Computed values

formula & symmetry & theory & result \\
\hline
Hf$_2$V$_3$Pt & R$\bar{3}$m, #166 & DFT-PBEsol & unit cell volume (hexagonal axes, 18 atoms) 286.3 Å³; volume per atom 15.91 Å³ \\
V$_2$Ni$_3$B$_2$ & Cmmm, #65 & DFT-r2SCAN & unit cell volume (14 atoms) 135.0 Å³; volume per atom 9.640 Å³ \\
LaThPbAs & P4/nmm & DFT-r2SCAN & cell volume 255.7 Å³; number of atoms in the cell 8 \\
quaternary Heusler MnCoRhSn & F-43m & DFT-r2SCAN & volume of the conventional unit cell (Z = 4) 231.0 Å³ \\
CePd₂Al₃ & P6/mmm & DFT-r2SCAN & volume of the conventional unit cell 108.7 Å³; number of formula units Z 1 \\
NaPd$_3$SnSi & Imm2, #44 & DFT-r2SCAN & conventional cell volume (24 atoms) 442.6 Å³ \\
CaRu(BO$_3$)$_2$ & R$\bar{3}$, #148 & DFT-r2SCAN & cell volume V (hexagonal axes, Z = 3) 317.7 Å³ \\
SiO2 & Pna21 & PET-MAD-S 1.6 (machine-learned potential) & unit cell volume (Z = 4) 176.1 Å³; volume per atom 14.67 Å³ \\
InHf$_3$Zr$_2$N$_4$ & Cm, #8 & BEEF-vdW & unit-cell volume (Z = 2) 292.5 Å³ \\
wurtzite GaAs & P6$_3$mc, #186 & DFT-PBE & volume of the conventional unit cell 95.92 Å³; number of atoms in the cell 4 \\
CoAg$_7$ & Fmmm, #69 & EAM (force field) & volume of the conventional unit cell 523.8 Å³; number of formula units Z 4 \\
K$_2$AuF & R$\bar{3}$m, #166 & r2SCAN-L & volume of the conventional unit cell (hexagonal axes) 315.7 Å³; number of formula units Z 3; volume per atom 26.31 Å³ \\
La$_3$Ag$_3$Al$_8$ & Immm, #71 & DFT-r2SCAN & volume of the unit cell (28 atoms) 589.4 Å³; volume per atom 21.05 Å³ \\
V$_3$N$_2$ & R$\bar{3}$c, #167 & DFT-r2SCAN & unit cell volume (hexagonal axes, Z = 6) 291.3 Å³ \\
Al$_3$PAsSb & Cm, #8 & PET-OMat-S (machine-learned potential) & volume of the unit cell 592.7 Å³; number of atoms in the cell 24 \\
ZnTiN$_2$ & Pmc2$_1$, #26 & r2SCAN+rVV10 & cell volume (Z = 4) 190.6 Å³; volume per atom 11.91 Å³ \\